{"compound": "Au₃P₁₁", "space_group": "Cm, #8", "method": "r2SCAN", "u_rms(Au) along a at 298 K [Å]": 0.136, "b-axis RMS displacement of Au at 298 K [Å]": 0.117, "rms vibrational amplitude of gold in the c direction at 298 K [Å]": 0.177, "u_rms(P) along a at 298 K [Å]": 0.080, "b-axis RMS displacement of P at 298 K [Å]": 0.090, "rms vibrational amplitude of phosphorus in the c direction at 298 K [Å]": 0.089}
{"compound": "Au2O3", "space_group": "Fdd2", "method": "r2SCAN", "u_rms(Au) along a at 298 K [Å]": 0.061, "b-axis RMS displacement of Au at 298 K [Å]": 0.059, "rms vibrational amplitude of gold in the c direction at 298 K [Å]": 0.076, "u_rms(O) along a at 298 K [Å]": 0.076, "b-axis RMS displacement of O at 298 K [Å]": 0.079, "rms vibrational amplitude of oxygen in the c direction at 298 K [Å]": 0.088}
{"compound": "Sn₃SbF₉", "space_group": "Pbcm, #57", "method": "r2SCAN", "u_rms(F) along a at 298 K [Å]": 0.207, "b-axis RMS displacement of F at 298 K [Å]": 0.176, "rms vibrational amplitude of fluorine in the c direction at 298 K [Å]": 0.188}
{"compound": "Rb₂Mn₃Se₄", "space_group": "Ibam, #72", "method": "r2SCAN+rVV10", "u_rms(Se) along a at 298 K [Å]": 0.119, "b-axis RMS displacement of Se at 298 K [Å]": 0.120, "rms vibrational amplitude of selenium in the c direction at 298 K [Å]": 0.120}
{"compound": "Al2MoO6", "space_group": "P42/mnm", "method": "r2SCAN", "rms vibrational amplitude of aluminum in the c direction at 298 K [Å]": 0.053, "u_rms of Al perpendicular to c at 298 K [Å]": 0.067, "rms vibrational amplitude of molybdenum in the c direction at 298 K [Å]": 0.047, "u_rms of Mo perpendicular to c at 298 K [Å]": 0.058, "rms vibrational amplitude of oxygen in the c direction at 298 K [Å]": 0.062, "u_rms of O perpendicular to c at 298 K [Å]": 0.067}
{"compound": "Sr₃Al₂Si₂", "space_group": "Immm, #71", "method": "r2SCAN", "u_rms(Si) along a at 298 K [Å]": 0.083, "b-axis RMS displacement of Si at 298 K [Å]": 0.112, "rms vibrational amplitude of silicon in the c direction at 298 K [Å]": 0.097}
{"compound": "NdScO3", "space_group": "Pnma", "method": "r2SCAN", "u_rms(Nd) along a at 298 K [Å]": 0.066, "b-axis RMS displacement of Nd at 298 K [Å]": 0.072, "rms vibrational amplitude of neodymium in the c direction at 298 K [Å]": 0.070, "u_rms(Sc) along a at 298 K [Å]": 0.061, "b-axis RMS displacement of Sc at 298 K [Å]": 0.061, "rms vibrational amplitude of scandium in the c direction at 298 K [Å]": 0.062}
{"compound": "K₂Mn₃Cl₈", "space_group": "C2/m, #12", "method": "r2SCAN+U+rVV10", "u_rms(Cl) along a at 298 K [Å]": 0.153, "b-axis RMS displacement of Cl at 298 K [Å]": 0.150, "rms vibrational amplitude of chlorine in the c direction at 298 K [Å]": 0.150}